Computed values

Sc5Al3C [#193] / GGA-PBEsol / cell volume V (Z = 2): 343.1 Å³
TeS4O14 [#14] / r²SCAN / unit cell volume (Z = 4): 1066 Å³ / volume per atom: 14.03 Å³
SrGa2S4 [#70] / HSE / unit cell volume: 5347 Å³ / number of atoms in the cell: 224
rutile (TiO2) / vdW-DF-cx / cell volume: 62.34 Å³ / number of atoms in the cell: 6 / volume per atom: 10.39 Å³
Pb2HfTiSe6 [P-1] / r²SCAN50 / unit-cell volume (10 atoms): 277.9 Å³
ordered Zr0.25Ti0.75S2 [#166] / rVV10 / cell volume (hexagonal axes): 759.6 Å³ / number of atoms in the cell: 36
MgPd2Zn [#123] / r²SCAN / conventional cell volume: 58.61 Å³ / number of formula units Z: 1
TiCu3 [#123] / SG4 / volume of the unit cell: 50.27 Å³ / number of formula units Z: 1 / volume per atom: 12.57 Å³
MnPtCu2 [#139] / SevenNet-0 (machine-learned potential) / cell volume V: 109.0 Å³ / number of formula units Z: 2
Nowotny–Juza LiZnP / r²SCAN / volume of the conventional unit cell: 185.8 Å³ / number of formula units Z: 4 / volume per atom: 15.48 Å³
Zr2Zn [I4/mmm] / GGA-PBE / unit cell volume (6 atoms): 123.1 Å³
HfZr3O8 [I-42m] / GGA-PBEsol / unit cell volume: 263.7 Å³ / number of formula units Z: 2
MnTa19Nb4S16 [#6] / DFT-LDA / volume of the unit cell (Z = 1): 689.6 Å³
Mg5CdTe6 [P31m] / r²SCAN / cell volume V: 408.6 Å³ / number of formula units Z: 1
Li2CaBr4 [#12] / r²SCAN / cell volume V: 404.0 Å³ / number of atoms in the cell: 14
ScPb2BiO6 [#225] / GGA-PBE / cell volume V: 581.2 Å³ / number of atoms in the cell: 40